Calculated properties

AsBePSi (Cc, no. 9), Se_{As} / the study of a defect in HSE06 (with r²SCAN's lattice and size correction) / HSE06 donor ionization energy 0.13 eV / min(ET − EV, EC − ET) for the deepest defect level in HSE06 0.13 eV